C₈H₅ClN₂O₆ (#2) / r2SCAN+rVV10 / average Bader volume of C 8.7 Å³ / average Bader volume of H 5.8 Å³ / average Bader volume of O 16.1 Å³ / average Bader volume of N 6.7 Å³ / average Bader volume of Cl 25.8 Å³
Li₃Sc₂Se₆Tb (#12) / r²SCAN / average Bader volume of Li 4.0 Å³ / average Bader volume of Tb 16.3 Å³ / average Bader volume of Sc 10.8 Å³ / average Bader volume of Se 34.8 Å³
CLa₄O₃ (#13) / r²SCAN / average Bader volume of La 20.9 Å³ / average Bader volume of C 18.6 Å³ / average Bader volume of O 14.2 Å³
Al₆MgPd₃ (#11) / r²SCAN / average Bader volume of Mg 6.0 Å³ / average Bader volume of Pd 31.0 Å³ / average Bader volume of Al 11.0 Å³
Ge₃NiRhSc (#139) / r²SCAN / average Bader volume of Sc 11.7 Å³ / average Bader volume of Ni 14.6 Å³ / average Bader volume of Rh 18.3 Å³ / average Bader volume of Ge 17.5 Å³
Ge₁₃Os₄Sm₃ (#223) / r²SCAN / average Bader volume of Sm 17.8 Å³ / average Bader volume of Os 20.3 Å³ / average Bader volume of Ge 18.4 Å³
Ca₂GaSn₄ (#139) / r²SCAN / average Bader volume of Ca 15.1 Å³ / average Bader volume of Ga 25.1 Å³ / average Bader volume of Sn 34.4 Å³
Ga₂O₇Sb₂Sr (#155) / r²SCAN / average Bader volume of Sr 18.6 Å³ / average Bader volume of Ga 8.8 Å³ / average Bader volume of Sb 23.5 Å³ / average Bader volume of O 17.1 Å³
As₃Cs₃Ru₂ (#11) / r2SCAN+rVV10 / average Bader volume of Cs 35.0 Å³ / average Bader volume of Ru 19.6 Å³ / average Bader volume of As 29.3 Å³
CsScThSe5 (Cmcm) / r2SCAN+rVV10 / average Bader volume of Cs 36.0 Å³ / average Bader volume of Sc 10.9 Å³ / average Bader volume of Th 20.8 Å³ / average Bader volume of Se 33.6 Å³
AgGaP₂S₆ (#61) / r2SCAN+rVV10 / average Bader volume of Ag 20.9 Å³ / average Bader volume of Ga 12.4 Å³ / average Bader volume of P 11.1 Å³ / average Bader volume of S 28.4 Å³
F₆HIrK (#1) / r²SCAN / average Bader volume of K 20.0 Å³ / average Bader volume of Ir 12.2 Å³ / average Bader volume of H 0.8 Å³ / average Bader volume of F 14.9 Å³
Hf₄In₃N₃Ti₂ (#15) / r²SCAN / average Bader volume of Hf 14.4 Å³ / average Bader volume of Ti 10.9 Å³ / average Bader volume of In 25.3 Å³ / average Bader volume of N 12.0 Å³
Sr2CuAgP2 (P-6m2) / r²SCAN / average Bader volume of Sr 18.5 Å³ / average Bader volume of Cu 18.0 Å³ / average Bader volume of Ag 22.0 Å³ / average Bader volume of P 27.9 Å³
BiGeLa₄Se₂ (#10) / r2SCAN+rVV10 / average Bader volume of La 24.1 Å³ / average Bader volume of Ge 37.8 Å³ / average Bader volume of Bi 43.1 Å³ / average Bader volume of Se 35.3 Å³
AgAu4Zn3 (I4/mmm) / r²SCAN / average Bader volume of Ag 15.8 Å³ / average Bader volume of Au 19.6 Å³ / average Bader volume of Zn 11.5 Å³